Bi2RuO6 (P42/mnm, tetragonal) / r2SCAN meta-GGA / net magnetic moment μ: 0.0 μ_B/atom